Crystal, Symmetry, Functional, Result
MgMn₂P₂O₈, P1̄, r2SCAN+U, magnesium phonon band centre 298 cm^-1; manganese phonon band centre 188 cm^-1; phosphorus phonon band centre 641 cm^-1; oxygen phonon band centre 512 cm^-1
Al₇Ag₂Ca₃, R3̄m, r²SCAN, calcium phonon band centre 169 cm^-1; silver phonon band centre 97 cm^-1; aluminum phonon band centre 224 cm^-1
Cd₃O₂S, Cc, r²SCAN, cadmium phonon band centre 111 cm^-1; oxygen phonon band centre 387 cm^-1; sulfur phonon band centre 248 cm^-1
CoHoCsSe₃, Cmcm, r2SCAN+rVV10, cesium phonon band centre 59 cm^-1; holmium phonon band centre 101 cm^-1; cobalt phonon band centre 171 cm^-1; selenium phonon band centre 141 cm^-1